DFT results

Crystal, Symmetry, Theory, Result
CaGaAlSi, "P3m1, #156", r²SCAN, unit cell volume (Z = 2) 173.3 Å³
Sr2FeNpO6, "P21/c, #14", r2SCAN+U, unit cell volume 276.0 Å³; number of formula units Z 2; volume per atom 13.80 Å³
HfTi3N4, "Pm-3m, #221", GGA-PBEsol, unit cell volume (8 atoms) 79.37 Å³; volume per atom 9.921 Å³
CuNb2Te4, "P3m1, #156", r2SCAN+rVV10, unit cell volume 174.4 Å³; number of atoms in the cell 7; volume per atom 24.92 Å³